hexagonal Zr₆PtBi₂ (No. 189)
functional: r²SCAN
states at Fermi level with spin-orbit coupling: 0.64 per eV per atom

hexagonal Ti₆NiSn₂ (No. 189)
functional: r²SCAN
states at Fermi level with spin-orbit coupling: 0.57 per eV per atom

monoclinic Rb₃Pu₂HfTe₆ (No. 12)
functional: r2SCAN+rVV10
states at Fermi level with spin-orbit coupling: 0.65 per eV per atom

hexagonal CaZn₃Sb₃ (No. 176)
functional: r2SCAN+rVV10
states at Fermi level with spin-orbit coupling: 0.37 per eV per atom

rhombohedral Ca₃Pt₈Ag (No. 160)
functional: r²SCAN
states at Fermi level with spin-orbit coupling: 0.58 per eV per atom

rhombohedral ZnSb₂Te (No. 160)
functional: r2SCAN+rVV10
states at Fermi level with spin-orbit coupling: 0.008 per eV per atom

orthorhombic CePt₄P₂ (No. 62)
functional: r²SCAN
states at Fermi level with spin-orbit coupling: 0.54 per eV per atom

TaNbRhAu (P4mm)
functional: r²SCAN
states at Fermi level with spin-orbit coupling: 0.66 per eV per atom